r²SCAN gives disilicon dinitride oxide [Cc] a formation energy of -1.76 eV per atom. Experimentally, Si2ON2 (sinoite, Cmc21) has a formation enthalpy of -887.5 kJ/mol (298.15 K).

r²SCAN predicts that Si3AsP2Cl3 [P31m] has a formation energy of -0.67 eV per atom.

PBEsol predicts that L21 YCu2In has a formation energy of -0.35 eV per atom.

r²SCAN+rVV10 gives sodium tetrafluorobromate(III) [I4/mcm] a formation energy of -1.72 eV per atom.

r²SCAN gives RhIrP [F-43m] a formation energy of -0.67 eV per atom.

HSE06+D3 predicts that CdCl2-type cadmium(II) bromide has a formation energy of -0.99 eV per atom. As measured, CdBr2 (R-3m) has a formation enthalpy of -75.8 kcal/mol (298 K).

r²SCAN gives Sr2O(CO3) [Amm2] a formation energy of -2.48 eV per atom.

PBE predicts that lithium metatantalate [P4/mbm] (remark: doubtful: it includes the strain energy of another functional's geometry) has a formation energy of -2.71 eV per atom. When LiTaO3 (hexagonal, R3c) is measured, the formation enthalpy is -1419.2 kJ/mol (298 K).

r²SCAN gives KNaSn2Br6 [R3] a formation energy of -1.24 eV per atom.

r²SCAN predicts that CaZnH4 [I-42m] has a formation energy of -0.34 eV per atom.

HSE06 gives Ca6Ge2Se3S5 [Cm] a formation energy of -1.76 eV per atom.

revTPSS gives Nb4Fe4SbAs3 [P-43m] a formation energy of -0.42 eV per atom.

PBE predicts that quartz (silicon dioxide) [P3_121] has a formation energy of -2.77 eV per atom. In the lab, it shows a formation enthalpy of -911 kJ/mol (α-quartz, 298 K).

r²SCAN+U gives double perovskite NiMn2ReO6 a formation energy of -1.76 eV per atom.

SevenNet-l3i5 (machine-learned potential) gives NbMo [Pm-3m] a formation energy of -0.14 eV per atom.

r²SCAN predicts that YbNi2GeP [I4mm] has a formation energy of -0.84 eV per atom.

PBE gives antiperovskite La3InN a formation energy of -0.87 eV per atom.

WC predicts that CdZnS2 [P3m1] has a formation energy of -0.70 eV per atom.

PBEsol predicts that La2CF [P-3m1] has a formation energy of -1.44 eV per atom.

HSEsol predicts that SrThTe2 [P63/mmc] has a formation energy of -1.57 eV per atom.

r²SCAN predicts that Ca2MgN [P6_3/mmc] has a formation energy of -0.64 eV per atom.

r²SCAN predicts that NaCuTeF [P4/nmm] has a formation energy of -1.35 eV per atom.

PBE predicts that C14 WBe2 [P63/mmc] has a formation energy of -0.30 eV per atom.

r²SCAN gives caesium tetrafluoroaluminate [P-62m] a formation energy of -3.65 eV per atom.